Within r2SCAN meta-GGA, tetragonal inverse spinel magnesium orthostannate is found to have a computed band-gap energy of 3.77 eV.